## AgMoF6 (space group P-1)
HSE06 results
calculated minimum vertical gap between the valence and conduction bands: 1.99 eV

## TlAuI2Cl2 (space group C2/c)
r²SCAN+rVV10 results
calculated minimum vertical gap between the valence and conduction bands: 1.19 eV
calculated band gap in the presence of spin-orbit coupling: 1.02 eV

## SiC (space group P4_2/mnm)
r2SCAN results
calculated minimum vertical gap between the valence and conduction bands: 3.29 eV
lab value: SiC (3C, F-43m): smallest direct gap = 6.0 eV (298 K)

## CsLa2CuS4 (space group Cmcm)
HSE06 results
calculated minimum vertical gap between the valence and conduction bands: 2.00 eV
calculated band gap in the presence of spin-orbit coupling: 1.95 eV